Mg5Pd4Pt [P4/mmm] / mBEEF / cell volume (Z = 1): 153.7 Å³ / volume per atom: 15.37 Å³
InGaAlSb$_3$ [P3m1, #156] / r²SCAN / cell volume (6 atoms): 187.0 Å³
Ga$_2$RuO$_7$ [P1, #1] / r²SCAN+rVV10 / cell volume: 894.4 Å³ / number of atoms in the cell: 80 / volume per atom: 11.18 Å³
CsBeGaI$_4$ [P2$_1$/m, #11] / r²SCAN+rVV10 / cell volume: 527.1 Å³ / number of atoms in the cell: 14
NaCaLaSb$_2$ [P3m1, #156] / r²SCAN / cell volume: 168.9 Å³ / number of atoms in the cell: 5
ScAlN$_2$ [C2/m, #12] / WC / cell volume: 158.8 Å³ / number of formula units Z: 4
BeCu$_2$PbSe$_4$ [Ama2, #40] / r²SCAN / cell volume (Z = 4): 721.2 Å³
Nd$_2$Co$_3$Al$_9$ [Cmcm, #63] / r²SCAN / cell volume: 902.2 Å³ / number of atoms in the cell: 56
RbAuO2 [C2/m] / HSE / cell volume (8 atoms): 150.3 Å³ / volume per atom: 18.79 Å³
La$_3$Y$_2$Ga$_3$O$_{12}$ [Ia$\bar{3}$d, #230] / r²SCAN / cell volume (Z = 8): 2261 Å³
PtS2O8 [C2/m] / r²SCAN+rVV10 / cell volume (Z = 2): 277.8 Å³
LiMgLa$_2$Ru$_2$Si$_4$ [C222, #21] / SevenNet-l3i5 (machine-learned potential) / cell volume: 365.5 Å³ / number of atoms in the cell: 20